DFT results

Task: estimate the r²SCAN+U result for SrNi3C4O12 (space group R32, rhombohedral).
Answer: distance between the nearest carbon and oxygen atoms 1.27 angstrom, distance between the nearest nickel and oxygen atoms 2.01 angstrom and distance between the nearest strontium and oxygen atoms 2.46 angstrom

Task: estimate the r2SCAN result for the (001) surface of KSrBi2 (space group C2/m).
Answer: surface energy γ 0.13 J/m2